When LiNb8O10 [Pmmm] is calculated with r2SCAN (remark: the magnetic order is undecided), the M_tot per f.u. is 0.00 Bohr magnetons.